Computed values

LiInO2 (space group R-3m, #166) was studied in SevenNet-l3i5 (machine-learned potential), where its lowest optical phonon at the zone centre (negative if imaginary) equals -124.5 cm⁻¹.

Sc5Zr3N8 (space group R-3m, #166) was studied in r²SCAN, with independent particles, where its film's extinction coefficient k at 365 nm equals 0.66 and its film's refractive index n at 365 nm equals 2.56.

SrTe (space group P63/mmc, #194) (at a pressure of 4.5 GPa) was studied in optB88-vdW (remark: without LO-TO splitting), where its top optical phonon equals 183 cm⁻¹.

Within HSE06 with spin–orbit coupling, p-type carriers in Ba3Ag2S4 (space group C2/m, #12) is found to have a Seebeck coefficient at 300 K (doping 1e+18 per cm³) of 579 μV/K, a Seebeck coefficient at 300 K (doping 1e+19 per cm³) of 382 μV/K, a Seebeck coefficient at 300 K (doping 1e+20 per cm³) of 198 μV/K and a Seebeck coefficient at 300 K (doping 1e+21 per cm³) of 77 μV/K.

In3Ga4BSb8 (space group P3m1, #156) was studied in r2SCAN, where its lattice constant a equals 4.361 Å, its lattice constant c equals 29.02 Å, its density equals 5.587 g/cm³, its mean distance to the nearest neighbour equals 2.639 Å, its shortest distance from Sb to its first shell of neighbours equals 2.321 Å and its longest distance from Sb to its first shell of neighbours equals 2.829 Å.

Within r2SCAN, Y2CoSn6 (space group Cmmm, #65) is found to have an electrons per atom (filled shells, Sn 5p) of 2.7 and a band centre from the Fermi level (filled shells, Sn 5p) of -2.93 eV.

A sheet of SnPtSSe3 (space group Cm) (2 layers) was studied in r²SCAN+D3(BJ), where its cleavage energy equals 0.4 J/m².

Within r²SCAN+D3(BJ), TiSeS4 (space group P2/m, #10) (-1.2% biaxial strain parallel to (100)) is found to have a median energy of the optical transitions of 2.428 eV, an energy relative to the unstrained cell of 3.456 meV/atom and a mean in-plane stress, positive in tension of -2.168 GPa.